Calculated properties

According to PBE, NbVC2 in Fd-3m has a unit-cell volume (64 atoms) of 650.4 Å³ and a volume per atom of 10.16 Å³.
At the r2SCAN level, UPt3 in P63/mmc (remark: doubtful) shows a unit-cell volume (Z = 2) of 142.6 Å³.
According to r2SCAN, rhombohedral nickel trifluoride in R-3c has a unit-cell volume (hexagonal axes) of 254.2 Å³, a number of atoms in the cell of 24 and a volume per atom of 10.59 Å³.
According to PBE+D3(BJ), platinum disulfide in P-3m1 has a unit-cell volume of 51.65 Å³, a number of formula units Z of 1 and a volume per atom of 17.22 Å³.